Calculated properties

Formula, Symmetry, Theory, Remark, Magnetic moment [μB/formula unit]
orthorhombic BaCuAmSe₃, #63, r²SCAN+rVV10, -, 6.0
tetragonal Sr₃Cr₂O₇, #139, r²SCAN+U, -, 0.00
orthorhombic AgBiSBr₂, #63, optB86b-vdW, -, 0.00
orthorhombic Mn₉Fe₄Ga₁₁, #65, r²SCAN, the magnetic order is undecided, 3.69
hexagonal RhCo₆Pt, #187, PBEsol+SOC, -, 11.22
orthorhombic Ba₂Co₅Si₄, #64, GGA-PBE, -, 0.00
cubic Sc₂TiS₄, #227, r²SCAN, -, 0.00
tetragonal Mn₅In₂Al, #139, GGA-PBEsol, another spin order may be lower, 9.89
cubic Ba₂RuCdO₆, #225, r²SCAN, -, 2.0
hexagonal Sc₂Tc₃Ru, #194, r²SCAN, -, 0.00
tetragonal Hg₂Cd₃SeS₄, #119, r²SCAN+rVV10, -, 0.00
Sr2SbI3, C2/m, rev-vdW-DF2, -, 0.00